tetragonal Ga3CuPd4Sr2 (P-4m2) by r2SCAN -> formation energy -0.7 eV per atom
trigonal HgZnS2 (P3m1) by r2SCAN -> formation energy -0.6 eV per atom
Sc7BCl12 (R3) by r2SCAN -> formation energy -2.1 eV per atom
Li4PbO4 (Cmcm) by r2SCAN -> formation energy -1.7 eV per atom
cubic perovskite MgCsF3 by LDA (remark: doubtful: it includes the strain energy of another functional's geometry) -> formation energy -3.6 eV per atom
CoAl12 (Im-3) by r2SCAN -> formation energy -0.1 eV per atom
monoclinic NaHSeO4 (P2_1/c) by r2SCAN -> formation energy -1.1 eV per atom [experiment: NaHSeO4 (phase not stated): formation enthalpy = -821.4 kJ/mol (298 K)]
rhombohedral Ag3Mg3Sc2 (R3m) by r2SCAN -> formation energy -0.2 eV per atom
tetragonal BiAg3Te4 (I4/mmm) by PBEsol -> formation energy 0.0 eV per atom
tetragonal GaNi6Al (P4/mmm) by r2SCAN -> formation energy -0.4 eV per atom
tetragonal Pt4ZrSc3 (I4/mmm) by r2SCAN -> formation energy -1.2 eV per atom
orthorhombic Pd2CaSr4 (Ima2) by r2SCAN -> formation energy -0.3 eV per atom
trigonal Zn2CaP2 (P-3m1) by r2SCAN+rVV10 -> formation energy -0.8 eV per atom
Eu4PdCuZn2 (P-6m2) by BEEF-vdW -> formation energy -0.3 eV per atom
tetragonal PdPt (I4_1/amd) by PET-MAD-S 1.6 (machine-learned potential) -> formation energy 0.0 eV per atom
orthorhombic CdZnCa2Ba2S6 (Amm2) by r2SCAN -> formation energy -1.9 eV per atom
monoclinic MoB3 (C2/m) by HSE06 -> formation energy -0.2 eV per atom
TlPuO(AsO4) (C2/c) by r2SCAN+U -> formation energy -2.2 eV per atom
monoclinic Bi2OS2 (C2/m) by r2SCAN+D3(BJ) -> formation energy -0.8 eV per atom
orthorhombic Ga4Sr3 (Immm) by r2SCAN -> formation energy -0.5 eV per atom
tetragonal NiCo4RhIr2 (P4/mmm) by r2SCAN (remark: doubtful) -> formation energy 0.0 eV per atom
monoclinic Zr2S3 (C2/m) by r2SCAN -> formation energy -1.9 eV per atom
In2Ga4AlN7 (Imm2) by r2SCAN (remark: doubtful: two programs disagree under PBEsol) -> formation energy -0.6 eV per atom
cubic InPb15Te16 (Im-3m) by revTPSS -> formation energy -0.4 eV per atom
monoclinic PuRbCsO3 (C2/c) by r2SCAN+U -> formation energy -2.4 eV per atom
tetragonal SnAg2MgS4 (P-42m) by r2SCAN -> formation energy -0.7 eV per atom
hexagonal Cr2GeTe3 (P-6m2) by r2SCAN+rVV10 -> formation energy -0.2 eV per atom
rhombohedral RbO3Br (R3m) by r2SCAN -> formation energy -0.7 eV per atom [experiment: formation enthalpy = -367.3 kJ/mol]
rhombohedral SnAg2Au3 (R32) by optB86b-vdW -> formation energy -0.1 eV per atom
cubic NbTa2Ti (F-43m) by r2SCAN -> formation energy 0.1 eV per atom
monoclinic La2SiO4 (P2_1) by r2SCAN -> formation energy -3.2 eV per atom
Sc3Ni4Zn (R-3m) by r2SCAN -> formation energy -0.4 eV per atom